First-principles data

Sn2VO5 (C2/c) by r2SCAN+U+rVV10 → D_calc 6.15 g/cc, E_compound − E_competing phases 18 meV/atom
Al9 B1 O19 Si2 (Cm, #8) by r2SCAN meta-GGA → D_calc 3.12 g/cc, E_compound − E_competing phases 12 meV/atom, energy of cohesion 6.48 eV atom⁻¹
Ruddlesden–Popper Ca3Mn2O7 (Cmc21, #36) by r2SCAN+U → D_calc 4.28 g/cc, E_compound − E_competing phases 5 meV/atom
Fe4 Ni1 O8 Zn1 (F-43m, #216) by r2SCAN+U → D_calc 5.23 g/cc, E_compound − E_competing phases 61 meV/atom [experimental value: Zn0.5Ni0.5Fe2O4 (alloy, spinel, Fd-3m): density = 5.35 g/cm³ (ceramic, 298 K, X-ray density, X-ray diffraction)]
amorphous Si0.65Zr0.19Mg0.16O0.68N0.77 by r2SCAN+rVV10 (remark: a learned potential made the glass) → material density 3.422 g/cc, Young's modulus 151.537 GPa, average cation coordination number 4.480, average bond distance 1.887 angstrom, energy of formation -2.040 eV atom⁻¹
In1 P5 Zn4 (Pca21, #29) by r2SCAN+rVV10 → D_calc 4.85 g/cc, E_compound − E_competing phases 87 meV/atom, energy of cohesion 2.92 eV atom⁻¹, electronic DOS g(EF) 0.11 per eV per atom
Si3Ge7 (I-4m2) by r2SCAN meta-GGA → D_calc 4.488 g/cc, average distance from each atom to its closest neighbor 2.417 angstrom, lattice parameter a 3.958 angstrom, lattice parameter c 27.99 angstrom, mean distance between the silicon site and the 4 closest atoms 2.391 angstrom
Cs2Cu3CoF12 (P1) by r2SCAN+U → D_calc 4.55 g/cc
Bi1 La3 Te2 (Cmmm, #65) by r2SCAN meta-GGA → D_calc 6.94 g/cc, E_compound − E_competing phases -1 meV/atom, energy of cohesion 4.78 eV atom⁻¹, electronic DOS g(EF) 0.53 per eV per atom
amorphous HfO2-Al2O3-SiO2 (molar ratio 90.6:4.2:5.2) by r2SCAN+rVV10 (remark: a learned potential made the glass) → material density 8.765 g/cc, Young's modulus 152.701 GPa, average cation coordination number 6.179, average bond distance 2.075 angstrom, energy of formation -3.650 eV atom⁻¹
C4 Dy4 U1 (C2/m, #12) by r2SCAN meta-GGA → D_calc 9.59 g/cc, E_compound − E_competing phases 11 meV/atom, electronic DOS g(EF) 0.37 per eV per atom
Ba2LaTaO6 (C2/m) by r2SCAN meta-GGA → D_calc 7.08 g/cc, E_compound − E_competing phases -31 meV/atom, energy of cohesion 6.68 eV atom⁻¹
CuIn3Sb2Te2 (P-4m2) by r2SCAN+rVV10 → D_calc 5.84 g/cc, E_compound − E_competing phases 13 meV/atom, energy of cohesion 3.09 eV atom⁻¹
Hf4Zr6Co9AuSn2Bi8 (P-4) by r2SCAN meta-GGA → D_calc 10.86 g/cc, energy of cohesion 4.75 eV atom⁻¹
Au1 Ru4 Sc5 (P4/mmm, #123) by DFT (PBEsol) → D_calc 8.36 g/cc, E_compound − E_competing phases 5 meV/atom, electronic DOS g(EF) 0.51 per eV per atom
Ba1 C3 Ga1 (P6/mmm, #191) by r2SCAN meta-GGA → D_calc 4.82 g/cc, E_compound − E_competing phases -23 meV/atom, energy of cohesion 5.84 eV atom⁻¹, electronic DOS g(EF) 0.33 per eV per atom
Au1 Cu2 Ge1 (Cmmm, #65) by r2SCAN meta-GGA → D_calc 10.54 g/cc, E_compound − E_competing phases 32 meV/atom, energy of cohesion 3.78 eV atom⁻¹, electronic DOS g(EF) 0.24 per eV per atom
Ga2 O4 V1 (Imma, #74) by r2SCAN+rVV10 → D_calc 5.84 g/cc, E_compound − E_competing phases 67 meV/atom, energy of cohesion 5.39 eV atom⁻¹
F2 O7 Te2 V2 (P-1, #2) by r2SCAN+U+rVV10 → D_calc 5.09 g/cc, E_compound − E_competing phases 14 meV/atom
lutetium lithium fluoride (P4/nbm, #125) by r2SCAN meta-GGA → D_calc 6.33 g/cc, E_compound − E_competing phases 20 meV/atom, energy of cohesion 5.56 eV atom⁻¹ [experimental value: LiLuF4 (I41/a): density = 6.15 g/cm³]
Cu1 Ga1 La1 Mg1 (F-43m, #216) by r2SCAN meta-GGA → D_calc 5.754 g/cc, average distance from each atom to its closest neighbor 3.029 angstrom, lattice parameter a 6.995 angstrom, mean distance between the magnesium site and the 8 closest atoms 3.029 angstrom
Ba2SrSn6 (P-31m) by r2SCAN meta-GGA → D_calc 5.66 g/cc, E_compound − E_competing phases 8 meV/atom, energy of cohesion 3.48 eV atom⁻¹, electronic DOS g(EF) 0.06 per eV per atom
amorphous ZrO2–Al2O3–SiO2 (70.5 mol% ZrO2, 15.6 mol% Al2O3, 13.9 mol% SiO2) by r2SCAN+rVV10 (remark: a learned potential made the glass) → material density 4.526 g/cc, Young's modulus 126 GPa, average cation coordination number 5.67, average bond distance 2.016 angstrom, energy of formation -3.46 eV atom⁻¹
amorphous Al2O3–SiO2–MgO–P2O5 (26.1 mol% Al2O3, 39.2 mol% SiO2, 30.1 mol% MgO, 4.6 mol% P2O5) by r2SCAN+rVV10 (remark: a learned potential made the glass) → material density 2.854 g/cc, Young's modulus 106.226 GPa, average cation coordination number 4.370, average bond distance 1.795 angstrom, energy of formation -3.030 eV atom⁻¹